Calculated properties

X1-Tb2SiO5, ion: Cu, by: interstitial, directions: 1; HSE06 (on a learned potential's structures, which DFT didn't relax again where its forces were small, with any size correction from that potential's own relaxations, and in HSE06's lattice); HSE06 migration barrier of interstitial Cu along the lowest-energy path: 0.74 eV
orthorhombic V3Si2O8 [Cmce]; HSE06 (on a learned potential's structures, which DFT didn't relax again where its forces were small, with any size correction from that potential's own relaxations, and in HSE06's lattice); HSE06 migration barrier of interstitial Cu along the lowest-energy path: 1.30 eV